Computed values

[r²SCAN+U] CoMnF8 [C2/m]: unit-cell volume (Z = 2) = 232.2 Å³
[r²SCAN] SrCd4Sn2 [P42/mnm]: unit-cell volume (14 atoms) = 372.3 Å³
[optB88-vdW] tetragonal Nb₃Ru₄Ir [I4/mmm]: unit-cell volume (16 atoms) = 248.7 Å³, volume per atom = 15.54 Å³
[r²SCAN+rVV10] CrOCl [Pmmn]: unit-cell volume (6 atoms) = 94.36 Å³
[PBEsol] orthorhombic SbAlPAs [Pmm2]: unit-cell volume (Z = 2) = 202.7 Å³, volume per atom = 25.34 Å³
[r²SCAN] orthorhombic RbNb₂O₄ [Pmm2]: unit-cell volume = 213.8 Å³, number of atoms in the cell = 14
[PBEsol] trigonal ScBN₂ [P3m1]: unit-cell volume (Z = 2) = 78.82 Å³
[MACE-MPA-0 (machine-learned potential)] monoclinic silica [C2/c]: unit-cell volume (24 atoms) = 378.6 Å³, volume per atom = 15.77 Å³
[SevenNet-l3i5 (machine-learned potential)] monoclinic CsZnBr₃ [C2/m]: unit-cell volume = 814.7 Å³, number of formula units Z = 4
[PET-OMat-S (machine-learned potential)] trigonal silver aluminum sulfide [P3m1]: unit-cell volume (Z = 1) = 74.83 Å³
[r²SCAN] orthorhombic Hf₅Au [Cmmm]: unit-cell volume = 252.6 Å³, number of atoms in the cell = 12, volume per atom = 21.05 Å³
[vdW-DF-cx] tetragonal SrAg₂F₈ [I422]: unit-cell volume = 348.4 Å³, number of atoms in the cell = 22
[B3LYP] Cs2AgVS4 [Fddd]: unit-cell volume = 2224 Å³, number of formula units Z = 8
[PBEsol] B2 CoGa [Pm3̄m]: unit-cell volume (Z = 1) = 22.90 Å³
[PBEsol] Au5Li [P4/mmm]: unit-cell volume = 97.44 Å³, number of formula units Z = 1, volume per atom = 16.24 Å³
[BLYP] trigonal AlLaNi₂As₂ [P3̄m1]: unit-cell volume (Z = 1) = 109.1 Å³
[r²SCAN] tetragonal LaCoGa₅ [P4/mmm]: unit-cell volume = 129.3 Å³, number of formula units Z = 1
[r²SCAN] triclinic La₁₃Al₂ [P1̄]: unit-cell volume = 517.5 Å³, number of formula units Z = 1
[PBEsol] tetragonal Pb₃In₂O₅F₂ [I4/mmm]: unit-cell volume (24 atoms) = 374.2 Å³
[PET-MAD-S 1.6 (machine-learned potential)] rhombohedral GaAlNAs [R3m]: unit-cell volume (hexagonal axes) = 192.5 Å³, number of atoms in the cell = 12
[vdW-DF-cx] tetragonal HfSnC₂ [P4̄m2]: unit-cell volume (4 atoms) = 64.97 Å³, volume per atom = 16.24 Å³
[r²SCAN] orthorhombic Gd₂Co₂Al [Immm]: unit-cell volume (10 atoms) = 192.1 Å³, volume per atom = 19.21 Å³
[HSE06] monoclinic ZrTiN₂O [C2/m]: unit-cell volume = 241.1 Å³, number of formula units Z = 4, volume per atom = 12.05 Å³
[r²SCAN] orthorhombic Ti₃Mo₁₃ [Amm2]: unit-cell volume = 499.5 Å³, number of formula units Z = 2
[PBEsol] orthorhombic InGa₂N₂As [Imm2]: unit-cell volume (12 atoms) = 190.9 Å³, volume per atom = 15.91 Å³
[PBEsol] monoclinic Sr₂Sc₃InO₈ [Cm]: unit-cell volume = 352.9 Å³, number of atoms in the cell = 28
[PET-OMat-S (machine-learned potential)] monoclinic Ca₅AsP₇ [Cm]: unit-cell volume (Z = 2) = 598.6 Å³
[r²SCAN] Lu2Pd [I4/mmm]: unit-cell volume = 141.8 Å³, number of formula units Z = 2
[r²SCAN] orthorhombic CuBe₂P₂N₅ [Cmc2₁]: unit-cell volume (Z = 4) = 341.2 Å³
[MACE-MPA-0+D3(BJ) (machine-learned potential)] tetragonal Cs₂TlVSe₄ [I4̄2m]: unit-cell volume (16 atoms) = 544.9 Å³
[r²SCAN] tetragonal barium tetrafluorobromate [I4̄]: unit-cell volume = 750.2 Å³, number of formula units Z = 4
[r²SCAN+rVV10] cubic Ba₆Bi₂AsN [Fm3̄m]: unit-cell volume (40 atoms) = 1572 Å³